Calculated properties

Formula	Symmetry	System	Method	Result
NaLi2AsI6	R3	-	r²SCAN+rVV10	hole mass (in the ab plane) 2.8 m_e; hole mass (along c) 1.5 m_e
PaOsSn	P-62m	-	DFT (r2SCAN)	volume 21.1 Å³/atom
Co5FeS8	F-43m	-	r²SCAN shifted to the HSE06 gap	refractive index at long wavelengths 3.67; electronic permittivity 13.4; refractive index at 589 nm 5.38; onset of direct absorption at 1 per μm 1.98 eV; computed onset above band gap 0.64 eV; onset of direct absorption at 10 per μm 2.05 eV
Si2ON2	Cmc21	Fe on Si's site, in the growth that favours it most	r²SCAN with HSE06 band edges	formation energy with Fermi level at valence band top (charge +2) 3.11 eV; formation energy with Fermi level at valence band top (charge +1) 3.08 eV; formation energy with Fermi level at valence band top (charge 0) 3.91 eV; formation energy with Fermi level at valence band top (charge -1) 5.63 eV; formation energy with Fermi level at valence band top (charge -2) 10.62 eV
Ti3WGa2	P4/mmm	-	DFT (r2SCAN)	interband ε2 (0.5 eV) 24; interband ε2 (0.75 eV) 37; interband ε2 (1 eV) 31; interband ε2 (1.25 eV) 28; interband ε2 (1.5 eV) 31; interband ε2 (2 eV) 27
TiVMoZn	P4mm	-	DFT (r2SCAN)	log moment slope with log volume 5.88; hydrostatic bulk modulus 152 GPa
K4NaAg3O4	I-42m	-	MACE-MPA-0 (machine-learned potential)	highest zone-centre vibration of the computed cell 302.9 cm⁻¹
BaYAgO3	P21/m	(10-1) surface, ending in O over YO	DFT (r2SCAN)	surface energy 0.69 J/m2